Calculated properties

With r²SCAN, we obtain for Ca2Os3B5 (space group C2, #5) an elastic constant C46 of 0.5 GPa.

With r2SCAN+rVV10, we obtain for orthorhombic Ag2BaSnSe4(001) on top of hexagonal aluminum nitride (11-20) a work per unit area to separate the interface into two free surfaces of 0.857 J/m2, a minimum atom–atom distance between film and substrate of 2.31 Å and an interface dipole Δ of 0.752 eV.

With r2SCAN with spin–orbit coupling, we obtain for RbLaPdO3 (space group C2/m, #12) a valence-band spin splitting Δ_v of 0.00 meV, a k-linear spin-splitting coefficient of the valence band of 0.00 eV Å, a spin-orbit-induced spin splitting in the conduction band of 0.00 meV and a linear spin-splitting coefficient of the conduction band of 0.00 eV Å.

Calculations on Sc11Ni4Cu9 (space group Cmmm, #65) with r²SCAN yield a mean Sc Bader volume of 11.4 Å3, a mean Ni Bader volume of 18.7 Å3 and a mean Cu Bader volume of 21.1 Å3.

Calculations on YRuGa2 (space group Pnma, #62) with GGA-PBEsol yield a bulk elastic modulus of 119 GPa.

Calculations on Ni3O4 (space group Cmmm, #65) (under biaxial strain of +1.5% in the (001) plane) with GGA-PBEsol yield a mean atomic volume of 9.5 Å^3/atom.

Calculations on a (110)-oriented surface of o-P2O5 (O termination above O and P) with r²SCAN yield a specific surface energy of 0.92 J/m2.

Calculations on Sc2ZrN3 (space group Immm) with r²SCAN yield an interband ε_2 at 0.5 eV of 1.2, an interband ε_2 at 0.75 eV of 0.93, an interband ε_2 at 1 eV of 0.99, an interband ε_2 at 1.25 eV of 0.69, an interband ε_2 at 1.5 eV of 0.47 and an interband ε_2 at 2 eV of 0.21.

Calculations on a randomly substituted solid solution of Mn0.25Fe0.75SiO3 (space group P2_1/c, #14) with r2SCAN+U yield an energy of mixing of 1.2 meV per atom, an alloy interaction parameter of 0.033 eV per shared site, a ρ_calc of 3.92 g cm⁻³ and a (V − V_Vegard)/V_Vegard of 0.0 %.

With r2SCAN+rVV10, we obtain for Pb2SnAt6 (space group C2/m, #12) a mean Bader effective charge Q_B of Pb of 0.86 e, a mean Bader effective charge Q_B of Sn of 0.81 e and a mean Bader effective charge Q_B of At of -0.42 e.

Calculations on Ba2ZnIn (space group Fm-3m, #225) with r²SCAN yield a G of 14.8 GPa, an elastic modulus of 36.7 GPa, a Poisson's ratio ν of 0.24, a ρ_calc of 5.15 g cm⁻³, a bulk modulus B of 23.8 GPa and a universal anisotropy index (5G_V/G_R + K_V/K_R − 6) of 0.54.

Calculations on YSbSe3 (space group R3m, #160) with r2SCAN+rVV10 yield a sliding barrier ΔE_slide of 2.51 meV Å⁻² and an interlayer sliding barrier (at the harder gap if there are two) of 2.51 meV Å⁻².

Calculations on YMgRhIn3 (space group Pmma, #51) with r²SCAN yield a bulk elastic modulus of 81 GPa.

With r2SCAN+rVV10, we obtain for glassy Si–Al–O–N (31.5 at.% Si, 8.4 at.% Al, 29.5 at.% O and 30.7 at.% N) (remark: a learned potential made the glass; this method failed its lab check; its conductivities tend to be low) an Allen–Feldman thermal conductivity κ_AF at T = 600 K of 1.53 W/m·K.

Calculations on a (111)-oriented surface of CuAl2O4 (space group Fd-3m, #227) (half a plane of O termination above Cu) with r²SCAN yield a workfunction of 6.96 eV.

Calculations on Ta replacing Hf in ordered Hf0.2Ti0.8N (space group I4/mmm, #139) (1 of 5 replaced) with TM (remark: doubtful: it includes the strain energy of another functional's geometry) yield a substitutional energy of 1.43 eV.

Calculations on SrCa11 (space group P6/mmm, #191) with r²SCAN yield a Sr local moment of -0.16 Bohr magnetons.

Calculations on hole transport in KBiO2 (space group C2/c, #15) with r2SCAN with spin–orbit coupling yield a maximum PF/τ at 300 K with a Seebeck coefficient of at least 100 μV/K in magnitude of 8.7 ×10¹⁰ W/(m K² s).

Calculations on Ge2SnC2 (space group Ima2, #46) with GGA-PBEsol yield a mean atomic volume of 16.1 Å^3/atom.

With HSE06, we obtain for Cl on O's site next to Ge on Zr's site in monoclinic ZrO2 (space group P21/c) (remark: Cl_O–Ge_Zr(+5) may not be converged; the host may rearrange around Cl_O–Ge_Zr(+5)) a total magnetization for charge state q = +5 of 0 Bohr magnetons.

Calculations on TaNb2V (space group P4/mmm, #123) with r²SCAN yield a ρ_calc of 10.1 g cm⁻³.

Calculations on RuPt (space group P4/mmm, #123) with PBEsol+DMFT yield a calculated bandgap energy of 0.00 eV.

With r²SCAN, we obtain for VFeNiRh (space group Pmmm) an EFG V_zz (V) of -0.92 ×10²¹ V/m², an asymmetry parameter of the electric field gradient at V of 0.69, an absolute value of eQV_zz/h at the vanadium nucleus of 1.15 MHz, a position of the highest-frequency peak in the vanadium NQR spectrum of 0.235 MHz, an EFG V_zz (Fe) of -2.06 ×10²¹ V/m² and an asymmetry parameter of the electric field gradient at Fe of 0.06.

With r²SCAN, we obtain for Ta8Li (space group I4/mmm) a ρ_calc of 15.16 g cm⁻³, a mean nearest-neighbor separation of 2.834 Å, an a-axis length of 9.654 Å, a unit-cell edge length c of 3.419 Å and a mean bond length between the Li site and its 14 nearest neighbours of 3.022 Å.